Calculated properties

Calculations on Fe1 Ga1 Ir2 (Fm-3m) with r2SCAN yield a net magnetic moment μ of 1.14 Bohr magnetons per atom.
Calculations on Cd1 O6 Pb1 Te1 (P-31c) with r2SCAN yield a formation energy relative to the convex hull of 20 meV per atom, an energy of cohesion of 3.69 eV atom⁻¹, a ρ of 7.48 g/cm³ and a formation energy E_f calculated with spin–orbit coupling (SOC) of -1.075 eV atom⁻¹.
Calculations on mercury(I) fluoride (I4/mmm) (pressure: 1.5 GPa) with optPBE-vdW yield a theoretical direct gap Eg,dir of 2.205 eV.
With r2SCAN+rVV10, we obtain for trigonal La2O2Se(01-11) on rhombohedral MgCN2(01-12) a work of separation of 0.61 J m-2, a shortest distance across the interface of 2.04 Å and a dipole potential step across the interface of -0.14 eV.
With r2SCAN+U+rVV10, we obtain for RbVBr3 (P63/mmc) an avg. Bader vol. (Rb) of 29.3 Å^3, an avg. Bader vol. (V) of 11.7 Å^3 and an avg. Bader vol. (Br) of 35.6 Å^3.
With MS1, we obtain for Ca1 Sn1 Zn1 (P6_3mc) a density of states N(E) averaged over approximately EF ± 0.4 eV of 0.120 states/eV per atom.
With r2SCAN, we obtain for NaFeUN3 (P21/m) an effective mass of electrons of 4.70 m_e.
With PBEsol, we obtain for zinc-blende CdS (F-43m) (remark: doubtful) a total (electronic + ionic) dielectric constant of 9.9. When CdS (hexagonal, P63mc) is measured, the static permittivity is 9.1 (298 K).
With r2SCAN, we obtain for Au10 In1 Sr1 (Pmmm) an imaginary part of the dielectric constant due to interband transitions at 3 eV of 9.2 and an imaginary part of the dielectric constant due to interband transitions at 5 eV of 4.8.
With r2SCAN, we obtain for Al3 Ge1 Pu2 (R-3m) a Pu-6d N(EF) per eV per Pu atom of 0.45, a Pu-5f N(EF) per eV per Pu atom of 1.43, an Al-3p N(EF) per eV per Al atom of 0.15, a Ge-4s N(EF) per eV per Ge atom of 0.018 and a Ge-4p N(EF) per eV per Ge atom of 0.14.
Calculations on the (112) La2 Ni4 Sb3 Sn1 surface (P-4m2) (NiSb-terminated, with La2Ni2SnSb beneath) with r2SCAN yield an azimuthally averaged tensile surface stress of 0.1 N/m.
With r2SCAN, we obtain for Lu2 Mo1 O6 (I-42m) (remark: signs depend on the cell's orientation) a second harmonic generation (SHG) coefficient d14 of 1.78 pm/V.
With r2SCAN, we obtain for Y2Ag3SnSe6 (C2/m) an Ag-4d N(EF) per eV per Ag atom of 0.061, an Y-4d N(EF) per eV per Y atom of 0.11, a Sn-5s N(EF) per eV per Sn atom of 0.49, a Sn-5p N(EF) per eV per Sn atom of 0.037 and a Se-4p N(EF) per eV per Se atom of 0.20.
Calculations on Au1 O1 Se1 Y1 (P4/nmm) with r2SCAN yield a rate of change of the band gap with pressure of 24.8 meV/GPa, a theoretical band-gap deformation potential dE_g/d ln V of -2.15 eV, a theoretical rate of change of the minimum vertical gap with the natural logarithm of volume of -2.15 eV and a hydrostatic bulk modulus of 86.5 GPa.
Calculations on electrons in CuInHfS4 (Imma) with HSE06 + SOC yield a 900 K Seebeck coefficient when doped to 1e+18 carriers per cubic centimeter of -546 μV K⁻¹, a 900 K Seebeck coefficient when doped to 1e+19 carriers per cubic centimeter of -352 μV K⁻¹, a 900 K Seebeck coefficient when doped to 1e+20 carriers per cubic centimeter of -180 μV K⁻¹ and a 900 K Seebeck coefficient when doped to 1e+21 carriers per cubic centimeter of -78 μV K⁻¹.
Calculations on Ag4 Au4 Te1 (I4/mmm) with r2SCAN yield a tellurium 5p occupation number per atom of 4.5 and a Te 5p-band center vs. EF (occupied states) of -4.09 eV.